Computed values

Calculations on Mg4La4CdHg3In4 [P-43m] with PET-OMat-S (machine-learned potential) yield a longitudinal speed of sound in a polycrystal of 3.232 km/s, a transverse speed of sound in a polycrystal of 1.590 km/s and an elastic Debye temperature of 178.4 K.

With rVV10, we obtain for an isolated sheet of ZnIn2Se4 [P3m1, no. 156] (2 ML) a cleavage energy of 0.56 J/m².

Calculations on ordered InP0.5Sb0.5 [P-4m2, no. 115] (external pressure of 6 GPa) with DFT (LDA) yield a calculated band gap of 0.00 eV.

With DFT-r2SCAN, we obtain for pyrochlore Gd2Sn2O7 an electrons per atom (filled shells, Sn 5p) of 0.9, a band centre from the valence band top (filled shells, Sn 5p) of -3.53 eV, an electrons per atom (filled shells, O 2p) of 5.0 and a band centre from the valence band top (filled shells, O 2p) of -2.01 eV.

Calculations on MgSb2S4 [Cmc21, no. 36] with DFT-HSE06 yield a calculated least direct gap of 2.21 eV.

With DFT-r2SCAN, we obtain for Rb2Si4O9 [P63/m, no. 176] (temperature: 600 K) a frequency below which heat is carried in 100 nm grains (50%) of 137 cm-1 and a frequency below which heat is carried in 100 nm grains (90%) of 488 cm-1.

With DFT-r2SCAN, we obtain for CuPS3 [P42/mnm, no. 136] an electrons per atom (filled shells, Cu 3d) of 9.7, a band centre from the valence band top (filled shells, Cu 3d) of -1.76 eV, an electrons per atom (filled shells, P 3p) of 2.8, an electrons per atom (filled shells, S 3p) of 4.5 and a band centre from the valence band top (filled shells, S 3p) of -3.81 eV.

Calculations on Y6CP2S3 [C2/m, no. 12] with MACE-MPA-0 (machine-learned potential) yield a lowest optical phonon at the zone centre (negative if imaginary) of 89.34 cm⁻¹.

With DFT-r2SCAN, we obtain for Cs2SnGe3O9 [P63/m] (at 600 K) a lattice thermal conductivity within one 100 nm grain (a) of 0.93 W/(m K), a lattice thermal conductivity within one 100 nm grain (b) of 0.93 W/(m K) and a lattice thermal conductivity within one 100 nm grain (c) of 1.3 W/(m K).

With DFT-r2SCAN, we obtain for ZrGe2N4 [R3m] a lowest optical phonon at the zone centre (negative if imaginary) of 88.89 cm⁻¹, a mean lattice thermal conductivity at 300 K of 3.056 W/(m K), a lattice thermal conductivity across the c axis at 300 K of 3.165 W/(m K), a lattice thermal conductivity along the c axis at 300 K of 2.839 W/(m K) and a mean lattice thermal conductivity at 300 K with a single isotope of each element of 3.070 W/(m K).

Calculations on nickel incorporated on the tin sublattice (Ni_Sn) in SnF4 [I4/mmm, no. 139] (under the most favorable growth conditions for the defect) with r²SCAN+rVV10 with HSE06 band edges yield a formation energy with Fermi level at valence band top (charge 0) of 2.48 eV, a formation energy with Fermi level at valence band top (charge -1) of 4.72 eV and a formation energy with Fermi level at valence band top (charge -2) of 9.62 eV.

Calculations on SnSi2O5 [I41/amd, no. 141] with r²SCAN+rVV10 yield a net magnetic moment of 0.00 μB per atom.

With HISS+SOC, we obtain for Sc2In3GaN6(100) [C2/m, no. 12] (14.4 Å thick film) a calculated smallest direct gap of 0.687 eV.

With r²SCAN and r²SCAN+rVV10, we obtain for CdCON2H4Cl2 [P-1, no. 2] an electronic permittivity of 2.86, an ionic permittivity of 2.97, a refractive index of 1.69, a birefringence of 0.101, a reflectance below the gap of 0.066 and an electronic polarisability of 12.8 Å³ per formula unit.

With HSE06+BSE, we obtain for ZnSnF6 [R-3, no. 148] (+3% (0001) biaxial strain, out-of-plane dimension fixed) a binding energy of the lowest direct exciton of 1.239 eV and a refractive index at 589 nm with excitons of 1.535.

With DFT-r2SCAN, we obtain for La2TaNbN5 [Cmc21, no. 36] an interband ε2 (0.5 eV) of 23, an interband ε2 (0.75 eV) of 19, an interband ε2 (1 eV) of 5.5, an interband ε2 (1.25 eV) of 3.6, an interband ε2 (1.5 eV) of 4.2 and an interband ε2 (2 eV) of 1.8.

Calculations on a-Ta0.95Ge0.05Ox with r²SCAN+rVV10 (remark: a learned potential made the glass) yield an electronic dielectric constant of 4.15 and a static dielectric constant of 18.2.

Calculations on Nb2SnB(10-12) [P63/mmc, no. 194] with DFT-PBEsol yield a surface energy of 2.24 J/m².

Calculations on aluminum incorporated on the germanium sublattice (Al_Ge) in AgCuCdGeSe4 [I-4, no. 82] (under the most favorable growth conditions for the defect) with r²SCAN+rVV10 with HSE06 band edges yield a formation energy with Fermi level in mid gap of 0.51 eV.

Calculations on Ba3V2O3S4 [P63] with DFT-r2SCAN yield an other spins edge below the valence band top of 0.78 eV and an other spins edge above the conduction band bottom of 0.52 eV.

Calculations on CePdGe [P63/mmc] with DFT-HSE06 yield a calculated band gap of 0.00 eV.

Calculations on YMo2Ga2 [I4/mmm, no. 139] with DFT-r2SCAN yield a colour CIELAB (L*) of 81, a colour CIELAB (a*) of -4, a colour CIELAB (b*) of 0.00 and a colour CIELAB (C*) of 4.

Calculations on positive charge carriers (holes) in La3BiTe3 [R-3, no. 148] with HSE06 + spin-orbit coupling yield a highest power factor over relaxation time (300 K) of 6.5 ×10¹⁰ W/(m K² s), a highest power factor over relaxation time (600 K) of 13 ×10¹⁰ W/(m K² s) and a highest power factor over relaxation time (900 K) of 16 ×10¹⁰ W/(m K² s).

With r²SCAN+rVV10, we obtain for amorphous Bi46Al40Te14 oxide (remark: a learned potential made the glass) a mean Born charge (Al) of 2.86 e, a mean Born charge (Bi) of 3.93 e, a mean Born charge (O) of -2.23 e and a mean Born charge (Te) of 3.73 e.

Calculations on PtCuIn4 [I422, no. 97] with DFT-HSE06 yield a calculated band gap of 0.00 eV.

Calculations on HfPtSi [F-43m] (at 10 GPa) with DFT-PBEsol yield a lowest optical phonon at the zone centre (negative if imaginary) of 202.8 cm⁻¹, a mean lattice thermal conductivity at 300 K of 40.69 W/(m K) and a mean lattice thermal conductivity at 300 K with a single isotope of each element of 42.12 W/(m K).

With PET-OMat-S (machine-learned potential), we obtain for Sc3RuAg2 [P4/mmm] (+2% uniaxial strain along [001], other dimensions held) a lowest optical phonon at the zone centre (negative if imaginary) of 71.10 cm⁻¹.

Calculations on Hf2CoPd [C2/m, no. 12] with DFT-r2SCAN yield a states at the Fermi level of 0.44 per eV per atom.

With HISS, we obtain for Na2NiZnO4 [P2/m, no. 10] a lowest optical phonon at the zone centre (negative if imaginary) of 130.2 cm⁻¹.

With DFT-r2SCAN, we obtain for CsTlCu2Br3Cl [P1, no. 1] (-1.2% (001) biaxial strain) an energy relative to the unstrained cell of 0.588 meV/atom and a mean in-plane stress, positive in tension of -0.228 GPa.

With DFT-r2SCAN, we obtain for Ba9Y2Si6O24 [R-3, no. 148] a bulk over shear modulus of 1.68, a longitudinal sound speed of 5.34 km/s, a transverse sound speed of 3.08 km/s, a mean sound speed of 3.41 km/s, a Debye temperature of 405 K and a minimum lattice thermal conductivity of 1.0 W/(m K).

With DFT-r2SCAN, we obtain for CuInZrTe2S [Cmcm, no. 63] a band centre from the valence band top (filled shells, Zr 4d) of -3.15 eV, an electrons per atom (filled shells, Te 5s) of 1.8, a band centre from the valence band top (filled shells, Te 5s) of -11.39 eV, an electrons per atom (filled shells, Te 5p) of 4.4, a band centre from the valence band top (filled shells, Te 5p) of -2.87 eV and an electrons per atom (filled shells, S 3p) of 4.8.